Calculations on rutile-type RuO2 ((001) plane strained biaxially by -2.25%, remaining dimensions unchanged) with WC yield a density of states within about 0.2 eV of the Fermi energy of 0.536 states/eV per atom.

Calculations on TaBAsO [P4/nmm, #129] with r2SCAN meta-GGA yield an enthalpy of formation of -0.26 eV/atom.